Computed values

cubic KLaSi2O6 (#225) was studied in PBEsol, where its shear modulus (Hill average) equals 152.2 GPa, its Young's modulus (Hill average) equals 373.8 GPa, its Poisson's ratio (Hill average) equals 0.228, its longitudinal speed of sound in a polycrystal equals 8.757 km/s and its transverse speed of sound in a polycrystal equals 5.200 km/s. rocksalt LaBi was studied in r2SCAN+rVV10, where its states at Fermi level with spin-orbit coupling equals 0.16 per eV per atom. A S-site vacancy (V_S) in orthorhombic CuGaSeS (#24) was studied in r2SCAN with HSE06 band edges, where its transition level above valence band (+2/0) equals 0.19 eV and its transition level below conduction band (+2/0) equals 1.56 eV. monoclinic Na5AuO4 (#12) (temperature: 300 K) was studied in r²SCAN, where its cubic forces at classical thermal displacements percent of harmonic equals 21, its four phonon percent of heat carrying phonons scattering equals 8 and its tunnelling percent of conductivity equals 4. Electron carriers in orthorhombic GaBF4 (#62) was studied in HSE06 with spin–orbit coupling, where its highest power factor over relaxation time (with a coefficient of at least 100 microvolt per K, 300 K) equals 7.7 ×10¹⁰ W/(m K² s). CaPdGa2Sn (I4mm) was studied in PBEsol, where its density of states within about 0.2 eV of the Fermi level equals 0.362 states/eV per atom. Within r²SCAN, Mg5Zn2In (I4/mcm) is found to have a shear modulus of 18.0 GPa, a Young's modulus of 47.9 GPa, a Poisson ratio of 0.33, a density of 3.68 g/cm³, a hydrostatic bulk modulus of 46.4 GPa and a universal anisotropy index of 0.19. Within r²SCAN, Sc6Cu2Al (Immm) is found to have a mean Bader basin volume (Sc) of 15.8 Å³, a mean Bader basin volume (Cu) of 26.3 Å³ and a mean Bader basin volume (Al) of 37.7 Å³.